Calculated properties

crystal  symmetry  system  method  result  observed
CdGa2Br2Cl2  C2/m  -  r2SCAN+rVV10  electron mass within layers 0.55 m_e; electron density of states mass 0.85 m_e; effective density of conduction states at 300 K 2e+19 per cm³; distance to the next conduction band 1.08 eV; hole mass 1.7 m_e; hole mass within layers 1.8 m_e  -
Au1 C2 S1 V4  P-6m2  -  r²SCAN  absorption of a small sphere in water (400 to 700 nm) 18 μm²/μm³; absorption of a small sphere in water (700 to 1350 nm) 4.7 μm²/μm³  -
FeCoB2 (iron cobalt boride)  I-4m2  -  r²SCAN  volume 7.8 Å³/atom  -
MnNb2O6 (manganese niobium oxide)  Pbcn  -  r2SCAN+U  rms displacement at 298 K (Mn, a) 0.078 Å; rms displacement at 298 K (Mn, b) 0.084 Å; rms displacement at 298 K (Mn, c) 0.076 Å; rms displacement at 298 K (Nb, a) 0.064 Å; rms displacement at 298 K (Nb, b) 0.064 Å; rms displacement at 298 K (Nb, c) 0.060 Å  -
KLi2OsBr8 (potassium lithium osmium bromide)  P-1  -  r2SCAN+rVV10 shifted to the HSE06 gap  theoretical onset above band gap 0.05 eV; onset of direct absorption at 10 per μm 1.59 eV; direct absorption at 589 nm 23 per μm; efficiency of an ideal solar cell 0.5 μm thick by direct absorption 31.5 %  -
SrNi2Ge2 (strontium nickel germanide)  I4/mmm  -  GGA-PBEsol  volume 17.3 Å³/atom  -
Cl5 F1 Nb1 Rb2  I4mm  -  r2SCAN+rVV10  quadrupole coupling size (Nb) 29.3 MHz; highest NQR line (Nb) 4.88 MHz; field gradient Vzz (F) 2.04 ×10²¹ V/m²; field gradient's asymmetry (F) 0.00  -
Li2BaThBr8 (lithium barium thorium bromide)  P2/m  -  r2SCAN+rVV10  electrons per atom (filled shells, Ba 5p) 6.0; band centre from the valence band top (filled shells, Ba 5p) -11.37 eV; electrons per atom (filled shells, Th 6d) 2.1; electrons per atom (filled shells, Th 5f) 0.6; band centre from the valence band top (filled shells, Th 5f) -1.03 eV; electrons per atom (filled shells, Br 4p) 5.5  -
Cr2FeZnN  P4/mmm  -  r²SCAN  mean interband ε2 from 800 to 2500 nm 22  -
RhPdNi2Ge2 (rhodium palladium nickel germanide)  P4mm  +1.5% uniaxial deformation along [100], cell otherwise fixed  vdW-DF-cx  density of states within about 0.2 eV of the Fermi level 0.411 states/eV per atom  -
Sc2MnSi3 (scandium manganese silicide)  P63/mmc  -  r2SCAN + SOC  magnetic anisotropy constant -0.30 MJ/m³; magnetic anisotropy energy -0.17 meV per magnetic atom; spin magnetisation 0.09 T  -
As2 O8 Zn3  P21/c  free holes  r2SCAN + SOC  Seebeck coefficient at 900 K (doping 1e+18 per cm³) 770 μV/K; Seebeck coefficient at 900 K (doping 1e+19 per cm³) 572 μV/K; Seebeck coefficient at 900 K (doping 1e+20 per cm³) 374 μV/K; Seebeck coefficient at 900 K (doping 1e+21 per cm³) 182 μV/K  -
Sr2AuSi  P21/m  -  r²SCAN  elastic constant (C44) 22.6 GPa; elastic constant (C55) 18.1 GPa; elastic constant (C66) 20.7 GPa; elastic constant (C15) 6.9 GPa; elastic constant (C25) 1.4 GPa; elastic constant (C35) -6.4 GPa  -
Mg5S4Se  R3m  -  mTASK  mean electron mass 0.43 m_e  -
Mg2SnS4 (magnesium tin sulfide)  Pnma  -  r²SCAN  shear modulus 28.6 GPa; Young's modulus 73.2 GPa; Poisson ratio 0.28; density 3.21 g/cm³; hydrostatic bulk modulus 54.4 GPa; universal anisotropy index 0.35  density 3.237 g/cm³ (orthorhombic, single crystal, calculated from X-ray cell)
Ti2TaMn3Ge3 (titanium tantalum manganese germanide)  Amm2  double counting: fixed, bands: r2scan, kelvin: 600  r2SCAN+DMFT at 600 K with a fixed double counting, paramagnetic  paramagnet's gap by DMFT 0.0 eV; paramagnet's largest lasting local moment along one axis by DMFT 1.20 μB; largest instantaneous local moment along one axis by DMFT 2.31 μB  -